formula  space group  case  functional  result
orthorhombic Na4 O12 Si5  Ima2, orthorhombic  gap: HSE06, wavelength: 250, thickness: 500  r2SCAN+rVV10 with independent particles and HSE06's gap  spread in the absorption edge across light polarizations 0.09 eV; α(250 nm) 0.00 per μm; theoretical maximum solar cell efficiency for a film 500 nm thick 0.0 %; high-frequency dielectric constant ε$_∞$ in the independent-particle approximation 2.22; V-number 76.2
trigonal Cd3 Cl6 S8 Ti4  P-3, trigonal  -  r2SCAN+D4 with independent particles and HSE06's gap  spread in the absorption edge across light polarizations 1.00 eV
trigonal TiS$_2$ (titanium disulfide)  P-3m1, trigonal  gap: HSE06, wavelength: 589, thickness: 500  r2SCAN with independent particles and HSE06's gap  spread in the absorption edge across light polarizations 0.94 eV; α(589 nm) 14.04 per μm; theoretical maximum solar cell efficiency for a film 500 nm thick 20.2 %; high-frequency dielectric constant ε$_∞$ in the independent-particle approximation 6.76
tetragonal O8 Th3 Zr1  I-42m, tetragonal  -  an independent-particle absorption spectrum (r2SCAN, shifted to HSE06's gap)  spread in the absorption edge across light polarizations 0.04 eV; α(589 nm) 0.00 per μm; birefringence (λ = 589 nm) 0.006; calculated energy of the absorption threshold above the fundamental gap 0.16 eV
BaNb2O4  Pbcm  gap: HSE06, wavelength: 589, thickness: 500  r2SCAN with independent particles and HSE06's gap  spread in the absorption edge across light polarizations 0.27 eV; α(589 nm) 13.75 per μm; theoretical maximum solar cell efficiency for a film 500 nm thick 27.2 %; high-frequency dielectric constant ε$_∞$ in the independent-particle approximation 7.77
rhombohedral ZnAl$_2$S$_4$ (zinc thioaluminate)  R-3m, rhombohedral  gap: HSE06, wavelength: 589, thickness: 500  r2SCAN with independent particles and HSE06's gap  spread in the absorption edge across light polarizations 0.59 eV; α(589 nm) 0.00 per μm; theoretical maximum solar cell efficiency for a film 500 nm thick 1.1 %; high-frequency dielectric constant ε$_∞$ in the independent-particle approximation 5.12
Ca3BeTiN4  Pnna  gap: HSE06, wavelength: 589, thickness: 500  PBEsol with independent particles and HSE06's gap  spread in the absorption edge across light polarizations 0.11 eV; α(589 nm) 0.00 per μm; high-frequency dielectric constant ε$_∞$ in the independent-particle approximation 5.68; V-number 17.0
Na2TiO3  P21/c  gap: G0W0, wavelength: 278, thickness: 500  r2SCAN+rVV10 with independent particles and G0W0's gap  spread in the absorption edge across light polarizations 0.29 eV; α(278 nm) 0.00 per μm; theoretical maximum solar cell efficiency for a film 500 nm thick 0.0 %; high-frequency dielectric constant ε$_∞$ in the independent-particle approximation 2.96; V-number 43.3